Calculated properties

- Fe5W in P4/mmm, No. 123: DFT-r2SCAN W 5d partial density of states at the Fermi level per eV per W atom 0.79, Fe 3d partial density of states at the Fermi level per eV per Fe atom 0.52
- Ga3Bi in P63/mmc: DFT-r2SCAN Ga 4s partial density of states at the Fermi level per eV per Ga atom 0.083, Ga 4p partial density of states at the Fermi level per eV per Ga atom 0.29, Bi 6s partial density of states at the Fermi level per eV per Bi atom 0.042, Bi 6p partial density of states at the Fermi level per eV per Bi atom 0.42
- La2Rh3Bi2 in I213: DFT-r2SCAN La 5d partial density of states at the Fermi level per eV per La atom 0.34, La 4f partial density of states at the Fermi level per eV per La atom 0.042, Rh 4d partial density of states at the Fermi level per eV per Rh atom 0.33, Bi 6s partial density of states at the Fermi level per eV per Bi atom 0.018, Bi 6p partial density of states at the Fermi level per eV per Bi atom 0.46
- SrRh2As2 in P4/nmm: DFT-r2SCAN Sr 4d partial density of states at the Fermi level per eV per Sr atom 0.33, Rh 4d partial density of states at the Fermi level per eV per Rh atom 0.63, As 4s partial density of states at the Fermi level per eV per As atom 0.054, As 4p partial density of states at the Fermi level per eV per As atom 0.36
- Zr2HfC2 in Immm, No. 71: DFT-r2SCAN Hf 5d partial density of states at the Fermi level per eV per Hf atom 0.78, Zr 4d partial density of states at the Fermi level per eV per Zr atom 0.58, C 2p partial density of states at the Fermi level per eV per C atom 0.092
- V2MnAg2Se6 in C2/m, No. 12: DFT-r2SCAN Ag 4d partial density of states at the Fermi level per eV per Ag atom 0.006, Mn 3d partial density of states at the Fermi level per eV per Mn atom 0.011, V 3d partial density of states at the Fermi level per eV per V atom 0.32, Se 4p partial density of states at the Fermi level per eV per Se atom 0.057
- Fe6CaAs4 in P-6m2, No. 187: DFT-r2SCAN Ca 3d partial density of states at the Fermi level per eV per Ca atom 0.19, Fe 3d partial density of states at the Fermi level per eV per Fe atom 0.67, As 4s partial density of states at the Fermi level per eV per As atom 0.012, As 4p partial density of states at the Fermi level per eV per As atom 0.16
- EuLiGe2 in Pnma, No. 62: DFT-r2SCAN Eu 5d partial density of states at the Fermi level per eV per Eu atom 0.38, Eu 4f partial density of states at the Fermi level per eV per Eu atom 1.31, Ge 4s partial density of states at the Fermi level per eV per Ge atom 0.015, Ge 4p partial density of states at the Fermi level per eV per Ge atom 0.27
- Sn6Zr5Sc5 in Amm2, No. 38: DFT-r2SCAN Sc 3d partial density of states at the Fermi level per eV per Sc atom 0.72, Zr 4d partial density of states at the Fermi level per eV per Zr atom 0.60, Sn 5s partial density of states at the Fermi level per eV per Sn atom 0.003, Sn 5p partial density of states at the Fermi level per eV per Sn atom 0.053
- SrPdAl6 in P4/mmm: DFT-r2SCAN Sr 4d partial density of states at the Fermi level per eV per Sr atom 0.28, Pd 4d partial density of states at the Fermi level per eV per Pd atom 0.060, Al 3p partial density of states at the Fermi level per eV per Al atom 0.23
- Zr5Si3S in P63/mcm, No. 193: DFT-r2SCAN Zr 4d partial density of states at the Fermi level per eV per Zr atom 0.52, Si 3p partial density of states at the Fermi level per eV per Si atom 0.072, S 3p partial density of states at the Fermi level per eV per S atom 0.046
- SnNaSb in P63mc, No. 186: r²SCAN+rVV10 Sn 5s partial density of states at the Fermi level per eV per Sn atom 0.009, Sn 5p partial density of states at the Fermi level per eV per Sn atom 0.026, Sb 5s partial density of states at the Fermi level per eV per Sb atom 0.005, Sb 5p partial density of states at the Fermi level per eV per Sb atom 0.028
- Al3ZnTi6 in P21/m, No. 11: DFT-r2SCAN Ti 3d partial density of states at the Fermi level per eV per Ti atom 0.57, Zn 3d partial density of states at the Fermi level per eV per Zn atom 0.009, Al 3p partial density of states at the Fermi level per eV per Al atom 0.14
- Y4PSe2 in R-3m, No. 166: r²SCAN+rVV10 Y 4d partial density of states at the Fermi level per eV per Y atom 0.57, P 3p partial density of states at the Fermi level per eV per P atom 0.061, Se 4p partial density of states at the Fermi level per eV per Se atom 0.049
- SnGa3In6 in R32, No. 155: DFT-r2SCAN In 5s partial density of states at the Fermi level per eV per In atom 0.11, In 5p partial density of states at the Fermi level per eV per In atom 0.24, Ga 4s partial density of states at the Fermi level per eV per Ga atom 0.092, Ga 4p partial density of states at the Fermi level per eV per Ga atom 0.27, Sn 5s partial density of states at the Fermi level per eV per Sn atom 0.086, Sn 5p partial density of states at the Fermi level per eV per Sn atom 0.32
- AuAgPd3Sr in P-6m2, No. 187: DFT-r2SCAN Sr 4d partial density of states at the Fermi level per eV per Sr atom 0.14, Pd 4d partial density of states at the Fermi level per eV per Pd atom 0.44, Ag 4d partial density of states at the Fermi level per eV per Ag atom 0.042, Au 5d partial density of states at the Fermi level per eV per Au atom 0.085